DFT results

- Pt6VHf (P4/mmm, #123): DFT (r2SCAN) imaginary part of the interband dielectric function at 3 eV 27, imaginary part of the interband dielectric function at 5 eV 8.6
- Rh14FeV (P4/mmm, #123): DFT (r2SCAN) V 3d electron count per atom (filled states) 3.7, DOS-weighted average of E − EF over occupied V 3d states -2.36 eV, Fe 3d electron count per atom (filled states) 6.4, DOS-weighted average of E − EF over occupied Fe 3d states -3.65 eV, Rh 4d electron count per atom (filled states) 8.2, DOS-weighted average of E − EF over occupied Rh 4d states -3.08 eV
- NiFe2P2O8 (P21/c, #14): r2SCAN+U O 2p electron count per atom (filled states) 5.1, centre of gravity of the occupied O 2p states with respect to the top of the valence band -4.75 eV
- FeLuH5 (Cmcm, #63): DFT (r2SCAN) m*h,∥c 4.0 m_0, effective mass of holes in the a direction 13 m_0
- Ti(10-11) [P63/mmc]/LaAlO3(11-20) [R-3c] stack: r2SCAN+rVV10 shortest interfacial contact distance 2.05 angstrom, interface dipole potential step ΔV 0.867 eV
- BiPd2Ca (Fm-3m, #225): DFT (r2SCAN) C11 104 GPa, C12 74.9 GPa, C44 32.0 GPa
- HgNpSnBr6 (P312): r2SCAN+rVV10 E_above_hull 152 meV/atom, cohesive energy 3.10 eV/atom, crystal density 4.92 g/cc, energy of formation including the spin-orbit interaction -1.084 eV/atom
- WOCl4 (I4, #79): rVV10 formation enthalpy -1.42 eV/atom; vs experiment: formation enthalpy -689 kJ/mol, or -1.19 eV/atom (tetragonal)
- PrAu2In (Fm-3m), (110) surface, ending in PrAu2In over PrAu2In: DFT (r2SCAN) γ_surf 0.95 J m⁻²
- CuCrTa2 (Fm-3m, #225): DFT (r2SCAN) lowest zone-centre optic mode frequency (negative when imaginary) 148.2 cm-1
- Ba2MgWO6(110) [Fm-3m]/ZnSe(110) [F-43m] interface: r2SCAN+rVV10 with HSE06 band edges VBO (Ba2MgWO6 relative to ZnSe) -2.04 eV, CBO (Ba2MgWO6 relative to ZnSe) -0.09 eV
- HfZr3TiN5 (I4mm), O substituting for N (next to 1 Hf, 1 Ti and 4 Zr), 20% O: DFT (r2SCAN) unit-cell edge length a 3.188 angstrom, unit-cell edge length c 22.73 angstrom, ⟨dNN⟩ (dopant site, 6-fold coordination) 2.287 angstrom, lattice volume change on a per-atom basis 0.117 %
- scheelite-type NbDyO4, point defect H_i: r2SCAN with HSE06 band edges zero-phonon line for hole capture in charge state -1 3.76 eV, Franck–Condon relaxation energy on hole trapping by the -1 charge state 2.41 eV, PL peak position for radiative hole capture by the -1 charge state 1.35 eV, PL band width W(300 K) for hole capture by the -1 state 0.92 eV
- Cu2BiKS3 (P-1, #2): DFT (r2SCAN) shear modulus μ 15.8 GPa, elastic modulus 41.0 GPa, Poisson ratio 0.30, crystal density 4.99 g/cc, bulk modulus of elasticity 33.8 GPa, AU 0.54
- Cr2MgBaO8 (P-3m1, #164): DFT (r2SCAN) (remark: has imaginary modes) phonon ω_min (imaginary modes negative) -26 cm-1, maximum phonon wavenumber 1046 cm-1, highest LO phonon frequency at Γ 1030 cm-1
- Ga2SbBi (I-42d, #122), fixed In2SbBi cell: DFT (r2SCAN) average nearest-neighbor distance ⟨dNN⟩ 2.862 angstrom, average nearest-neighbor distance at the 4-coordinate Ga site 2.882 angstrom
- CH10AlFN2O6P2 (Cmcm, #63): r2SCAN+rVV10 computed smallest direct band-gap energy Eg,dir 6.23 eV
- ReScRa2O6 (Fm-3m, #225): hybrid DFT (HSE06) computed smallest direct band-gap energy Eg,dir 1.21 eV
- MnNiP (Pnma): DFT (r2SCAN) principal component of the electric field gradient at the manganese site 1.85 ×10²¹ V/m², asymmetry parameter of the electric field gradient at Mn 0.71, modulus of the manganese nuclear quadrupole coupling e²Qq/h 14.7 MHz, highest nuclear quadrupole resonance frequency of manganese 4.09 MHz, principal component of the electric field gradient at the nickel site 1.77 ×10²¹ V/m², asymmetry parameter of the electric field gradient at Ni 0.16
- Fe3Ge (Immm, #71): DFT (r2SCAN) incompressibility 151 GPa
- a-Zr21Si9.7Ti2.7O66.7: r2SCAN+rVV10 (remark: a learned potential made the glass) mass per unit volume 4.418 g/cc, Young's modulus E 105.580 GPa, average cation CN 5.575, mean bond distance 2.009 angstrom, formation energy -3.397 eV/atom
- Co3Ti2Zr (P4/mmm, #123): DFT (r2SCAN) modulus of the titanium nuclear quadrupole coupling e²Qq/h 3.21 MHz, highest nuclear quadrupole resonance frequency of titanium 0.687 MHz
- Ta2Ca2O7 (C2/m, #12), point defect V_O, crystallographic site 4i, (x, y, z) = (0.43, 0, 0.71): r2SCAN with HSE06 band edges emission bandwidth at 300 K for electron capture by a center of charge +2 0.77 eV
- CaAlF5 (P21/c): DFT (r2SCAN) lattice vibrational free energy at 50 K 60 meV/atom, lattice vibrational free energy at 100 K 59 meV/atom, lattice vibrational free energy at 200 K 49 meV/atom, lattice vibrational free energy at 298 K 31 meV/atom, lattice vibrational free energy at 600 K -61 meV/atom, lattice vibrational free energy at 1000 K -239 meV/atom
- InAg2BS4 (I-4, #82), point defect Sn_In, in the growth environment that most promotes this defect: r2SCAN with HSE06 band edges (remark: further charges may be stable) E_form at the VBM (q = +1) -0.52 eV, E_form at the VBM (q = 0) 0.97 eV, E_form at the VBM (q = -1) 2.42 eV
- C8H16CdCl4N6 (P-1): r2SCAN+rVV10 E_above_hull 243 meV/atom, cohesive energy 4.10 eV/atom, crystal density 2.13 g/cc
- Y2N (P-3m1, #164): DFT (r2SCAN) cell volume per atom 21.3 Å3/atom
- SnHgCu2SeS3(100) surface (Cm, #8): DFT (r2SCAN) γ_surf 0.42 J m⁻²
- columbite-type Nb2MgO6, point defect Pm_Mg: r2SCAN with HSE06 band edges (remark: further charges may be stable; 4f levels left out) charge-state transition level (0/+) referenced to the VBM 4.36 eV, charge-state transition level (0/+) under the CBM 0.84 eV
- AuPt(100) surface (Cmmm, #65), 8.3 Å thick: DFT-PBEsol (remark: doubtful) N(E) within ~0.2 eV of EF 1.003 states/eV per atom
- Sr2TiO9As2 (Cc, #9): DFT (r2SCAN) E_above_hull 0.0 meV/atom, cohesive energy 5.35 eV/atom, crystal density 4.67 g/cc
- BaYZrPdAu (Cmcm): DFT (r2SCAN) cell volume per atom 31.3 Å3/atom